First-principles data

Crystal & Symmetry & Functional & Result \\
\hline
orthorhombic Hf₂Hg₃Ta₁₃ & Cmm2 & DFT-r2SCAN & cell volume (72 atoms) 1364 Å³; volume per atom 18.94 Å³ \\
monoclinic Ga₂STe₄ & C2/m & DFT (LDA) & cell volume 390.0 Å³; number of atoms in the cell 14 \\
orthorhombic AlB₂Sb₃ & C222₁ & PET-OMAD-S+D3(BJ) (machine-learned potential) & cell volume (Z = 4) 494.4 Å³; volume per atom 20.60 Å³ \\
tetragonal CaLa₂N₄Th & I4/mmm & DFT-HSE06 & cell volume 281.7 Å³; number of atoms in the cell 16 \\